First-principles data

La4AgAl (space group P4/mmm, #123) was studied in r²SCAN+rVV10, where its unit cell volume (6 atoms) equals 176.5 Å³ and its volume per atom equals 29.42 Å³.

Within DFT (r2SCAN), Mg8Sn3Ge (space group Pm-3m, #221) is found to have a conventional cell volume (12 atoms) of 296.2 Å³.

Rh3CuGa2 (space group P-3m1, #164) was studied in DFT (PBEsol), where its volume of the unit cell (6 atoms) equals 78.36 Å³.

La3P2Te (space group Immm) was studied in vdW-DF3-opt2, where its unit cell volume equals 350.5 Å³ and its number of formula units Z equals 2.

Within DFT (r2SCAN), Mo7Rh (space group P4/mmm, #123) is found to have a volume of the unit cell (8 atoms) of 123.6 Å³ and a volume per atom of 15.45 Å³.

YIr2Zn3 (space group P6/mmm) was studied in DFT (PBEsol), where its conventional cell volume (Z = 1) equals 98.22 Å³.

Within rSCAN, HfZr2O6 (space group P-3m1, #164) is found to have a unit cell volume of 97.41 Å³ and a number of atoms in the cell of 9.

Sr2RuN2 (space group I4/mmm) was studied in MS-B86bl, where its unit cell volume (10 atoms) equals 198.1 Å³ and its volume per atom equals 19.81 Å³.

Within SevenNet-0 (machine-learned potential), Rb2LiCdF6 (space group Fm-3m, #225) is found to have a volume of the unit cell (40 atoms) of 641.9 Å³.

Within r²SCAN+rVV10, Rb3Ga4AsBr12 (space group I23, #197) is found to have a unit-cell volume of 1278 Å³ and a number of atoms in the cell of 40.

Within PET-OMat-S (machine-learned potential), Ga3BNAs3 (space group Cm) is found to have a cell volume of 291.7 Å³ and a number of atoms in the cell of 16.

Within r²SCAN+rVV10, Ba(OH)2 (space group Cm, #8) is found to have a unit cell volume (10 atoms) of 138.9 Å³.

LaCoIn5 (space group P4/mmm, #123) was studied in SCAN+rVV10, where its volume of the unit cell (Z = 1) equals 160.6 Å³.

Within DFT (PBEsol), AuZnGa4 (space group Pmn21) is found to have a cell volume V (Z = 2) of 208.3 Å³.

ScHfN (space group P-6m2) was studied in MS1, where its volume of the unit cell (6 atoms) equals 92.62 Å³ and its volume per atom equals 15.44 Å³.

K2Mg(CO3)2 (space group R-3m, #166) was studied in r²SCAN0, where its unit cell volume (hexagonal axes) equals 390.1 Å³ and its number of formula units Z equals 3.

NiPtF6 (space group R-3) was studied in hybrid DFT (HSE06), where its cell volume V (hexagonal axes) equals 301.3 Å³ and its number of atoms in the cell equals 24.

TiO2 (space group Pnma, #62) was studied in DFT (r2SCAN), where its unit cell volume (Z = 4) equals 200.4 Å³.

Ba2AuSi (space group R3m, #160) was studied in DFT (r2SCAN), where its unit cell volume (hexagonal axes, 12 atoms) equals 473.5 Å³.

CdP2 (space group P4_12_12, #92) was studied in r²SCAN+rVV10, where its unit cell volume (24 atoms) equals 553.7 Å³ and its volume per atom equals 23.07 Å³.

Within r²SCAN+rVV10, HgGaTeSeI (space group Cm, #8) is found to have a cell volume of 317.4 Å³, a number of atoms in the cell of 10 and a volume per atom of 31.74 Å³.

ScGaN2 (space group P4/mmm, #123) was studied in DFT (PBEsol), where its unit-cell volume equals 41.70 Å³ and its number of atoms in the cell equals 4.

Ta2NbV3Mn6 (space group Cmmm) was studied in HSE12, where its unit cell volume (Z = 2) equals 308.1 Å³ and its volume per atom equals 12.84 Å³.

Within HISS, Ta2Se3 (space group P2_1/m, #11) is found to have a volume of the unit cell of 199.3 Å³ and a number of formula units Z of 2.